Simulation summary

Formula  Symmetry  Functional  Remark  Result
intermetallic TiRuIrAl  No. 216  r²SCAN  -  magnetic moment 0.00 μB/formula unit
ScGa3N4 (scandium gallium nitride)  No. 8  r²SCAN  -  total spin moment 0.00 μB per formula unit
Fe3HgC  Pm-3m  PBE  another spin order may be lower  magnetic moment 6.41 μB per formula unit
PtFe6Ge2O9  I-42m  PBE+U  -  net moment 0.00 μB/formula unit
Ag2(PF6)F2  No. 164  r²SCAN  -  net moment per formula unit 0.00 μB
GdSiB  P-6m2  PBE  -  net magnetic moment 0.00 μB/formula unit
BaAl(BO3)F2  P-62c  r2SCANh  -  magnetic moment 0.00 μB/formula unit
Ag2OF  P-6m2  r²SCAN  -  net moment 0.00 μB/formula unit